tetragonal praseodymium oxytelluride (I4/mmm), Pr_i center
functional: r2SCAN with HSE06 band edges
emission width at 300 K (hole capture at charge +2): 0.45 eV

hafnium silicate, F diffusing interstitially, zircon-type, singly positive
functional: hybrid DFT (HSE06)
remark: this method missed its lab check
migration barrier (along [1 0 0]): 2.19 eV

orthorhombic cesium beryllium manganese sulfide CsBeMnS3 (Cmcm)
functional: DFT (r2SCAN)
calculated band gap: 0.41 eV

LaYPt4 (F-43m)
functional: DFT (r2SCAN)
states at the Fermi level: 0.25 per eV per atom

hexagonal intermetallic LaNi2Ga3 (P6/mmm)
functional: DFT (r2SCAN)
absorption of a small sphere in water (400 to 700 nm): 20 μm²/μm³
absorption of a small sphere in water (700 to 1350 nm): 6.8 μm²/μm³

monoclinic CrSb2S6 (C2/m)
functional: r2SCAN+rVV10
states at Fermi level with spin-orbit coupling: 0.26 per eV per atom

Ti2Cu2Au (P4/mbm)
functional: DFT (r2SCAN)
colour CIELAB (L*): 80
colour CIELAB (a*): -4
colour CIELAB (b*): 5
colour CIELAB (C*): 6

non-crystalline Ge0.16Se0.54S0.3
functional: r2SCAN+rVV10
remark: a learned potential made the glass; this method failed its lab check; its conductivities tend to be low
Allen-Feldman thermal conductivity at 300 K: 0.119 W/(m K)
thermal diffusivity at 300 K: 0.0939 mm²/s

orthorhombic molybdenum boride Mo3B (Cmcm)
functional: DFT (r2SCAN)
density: 9.43 g/cm³
energy above competing phases: 79 meV/atom
cohesive energy: 5.95 eV/atom
states at Fermi level: 0.63 per eV per atom

SrCrVO5 (C2/c)
functional: r2SCAN+U
gap slope with pressure: -21.8 meV/GPa
calculated gap slope with log volume: 2.32 eV
calculated least direct gap slope with log volume: 1.95 eV
log moment slope with log volume: 0.20
hydrostatic bulk modulus: 106 GPa

Zr4N3 (Cmmm)
functional: r2SCAN-L
density of states within about 0.2 eV of the Fermi level: 0.414 states/eV per atom

monoclinic lithium barium uranium sulfide Li2Ba2US5 (C2/m), T/K = 600
functional: DFT (r2SCAN)
frequency below which heat is carried (50%): 40 cm-1
frequency below which heat is carried (90%): 103 cm-1

Li3Zn2SbO6 (C2/m), Sb vacancy
functional: DD-RSH-CAM
transition level above valence band (-4/-5): 3.73 eV
transition level below conduction band (-4/-5): 2.63 eV

monoclinic calcium hafnium titanium antimonide Ca2HfTiSb4 (P21/m), (2+2) SL
functional: hybrid DFT (HSE06)
density of states within about 0.4 eV of the Fermi level: 0.197 states/eV per atom

monoclinic KCoC4O4 (C2/c)
functional: DFT (r2SCAN)
net moment: 0.00 μB per atom

InSbSe (Pm), As on Se's site, site 1a at 0.6 0 0.86, in the growth that favours it most
functional: r2SCAN+rVV10 with HSE06 band edges
formation energy with Fermi level at valence band top (charge 0): 1.06 eV
formation energy with Fermi level at valence band top (charge -1): 1.18 eV